| Crystal | Symmetry | Theory | Cell volume V (hexagonal axes) [Å³] | Number of atoms in the cell |
|---|---|---|---|---|
| Cd₃Zn₂S₅ | R3m, rhombohedral | PET-MAD-S 1.6 (machine-learned potential) | 689.2 | 30 |